Calculated properties

Within r²SCAN, Ba2Ni5Zn12 (R-3m) is found to have a bare intraband plasma frequency ħω_p of 3.15 eV, a minimum unscreened plasma energy over polarizations of 2.95 eV, an energy of the lowest-lying plasmon of 11.68 eV, a plasmonic figure of merit −ε′/ε″ at 633 nm of 0.11, a solar absorptance αs (opaque) of 39 % and a visible light transmittance of a 10 nm film of 25 %. BaSrAuP (#216) was studied in r2SCAN+rVV10, where its K/μ equals 1.82, its speed of longitudinal sound waves equals 3.49 km s⁻¹, its transverse acoustic velocity equals 1.97 km s⁻¹, its Debye velocity equals 2.19 km s⁻¹, its Debye temperature θD equals 214 K and its lower limit of lattice thermal conductivity equals 0.45 W/m-K. Within HSE06, H at an interstitial site (H_i) in H-LaBO3 is found to have a (+1/-1) transition level above the valence band of 3.42 eV and a (+1/-1) transition level below the conduction band of 2.83 eV. Within r²SCAN, AgAl(SO4)2 (#12) is found to have a Fröhlich polaron constant α of conduction electrons of 3.55, a polaron binding energy for electrons of 183 meV, a polaron mass for electrons of 1.4 m0, a hole Fröhlich parameter αh of 9.90 and a mean polar LO phonon energy of 49 meV. A N substitutional on O (NO) in clinopyroxene CaZnGe2O6 (8f (0.14, 0.03, 0.02), growth conditions giving the lowest defect formation energy) was studied in r2SCAN with HSE06 band edges, where its formation energy at the VBM for charge state +2 equals 1.68 eV, its formation energy at the VBM for charge state 0 equals 2.87 eV and its formation energy at the VBM for charge state -1 equals 4.64 eV. Within HSE06, a N substitutional on O (NO) in a-Hf33.33O66.67 (site-averaged, EF at the VBM, chemical potentials referenced to molecular N2 and O2) (remark: this method failed its lab check; a learned potential made the glass) is found to have a formation energy E^f[X^q] at q = +1 of 3.19 eV, a formation energy E^f[X^q] at q = 0 of 5.34 eV and a formation energy E^f[X^q] at q = -1 of 7.23 eV. Li2HgSnSe4 (I-42m) was studied in r2SCAN + SOC, where its valence-band ΔSO equals 0.36 eV, its VB spin splitting equals 6 meV, its valence-band spin-splitting coefficient α equals 0.26 eV Å and its conduction-band spin splitting Δc equals 0.00 meV. CrZrTaO6 (#102) (at T = 300 K) was studied in r2SCAN+U, where its κph equals 9.1 W/m-K, its isotope-pure lattice thermal conductivity (LTC) equals 9.2 W/m-K, its κL at 100 nm grain size equals 5.5 W/m-K, its lattice thermal diffusivity equals 3.4 mm²/s, its constant-volume volumetric heat capacity ρc_v equals 2.69 MJ/(m³ K) and its heat-capacity-weighted anharmonic linewidth (% of frequency) equals 2.0. Within r2SCAN+rVV10 with HSE06 band edges, NbP(101) on a Sc2O2S(0001) substrate (remark: this method failed a lab check: a barrier's change between two metals on one substrate) is found to have a Schottky barrier height for electrons of 1.39 eV and a Schottky barrier height for holes of 1.85 eV. Within r2SCAN+rVV10 with HSE06 band edges, Bi(0001) on a MoSe2(0001) substrate (remark: this method failed a lab check: a barrier's change between two metals on one substrate) is found to have a Schottky barrier height for electrons of 0.28 eV and a Schottky barrier height for holes of 1.12 eV. Within PBEsol, Co3Zn2B2 (#65) (lattice parameters set to Co3Al2B2 values) is found to have a net magnetic moment μ of 0.15 μB per atom. ScTiS3 (C2/m) was studied in HSE06, where its magnitude of the largest Ti magnetic moment within atomic spheres equals 0.75 μB.